ordered Mg$_{0.5}$Zn$_{0.5}$O (P3m1, #156) was studied in r²SCAN, where its average volume per atom equals 11.8 A^3/atom.
Within MACE-MPA-0 (machine-learned potential), YBi2Cu3O6 (C2/m) is found to have an average volume per atom of 16.8 A^3/atom.
Within GGA-PBEsol, PbCd3Se2Te2 (Amm2) is found to have an average volume per atom of 31.5 A^3/atom.
Within r²SCAN, LiSO3Cl (C2/m) is found to have an average volume per atom of 17.2 A^3/atom.
Within AM05, Na$_2$SrMgBi$_2$ (P-4m2, #115) is found to have an average volume per atom of 34.3 A^3/atom.
Within r2SCAN+D3(BJ), Na2La2NCl5 (I4/mmm) is found to have an average volume per atom of 27.1 A^3/atom.
Sc$_6$In$_5$Sn (Immm, #71) was studied in r²SCAN, where its average volume per atom equals 22.3 A^3/atom.
Sr2ZnO3 (P-3m1) was studied in r²SCAN, where its average volume per atom equals 14.4 A^3/atom.